{"compound": "AuBa8PdPt2", "space_group": "P2/m, #10", "method": "r2SCAN", "remark": "metallic, and in good metals electrons carry most of the heat", "ratio of bulk modulus to shear modulus": 2.43, "longitudinal wave speed c_L [km/s]": 2.47, "S-wave velocity V_S [km/s]": 1.27, "average acoustic velocity [km/s]": 1.43, "θ_Debye [K]": 119, "minimal lattice thermal conductivity (k_min) [W/mK]": 0.22}
{"compound": "NaNbO12P3Sc", "space_group": "R3c, #161", "method": "r2SCAN", "calculated electronic band gap [eV]": 3.08}